{"compound": "trigonal BaCoO2", "space_group": "P3121, trigonal", "method": "vdW-DF2", "unit cell volume [Å³]": 214.0, "number of formula units Z": 3}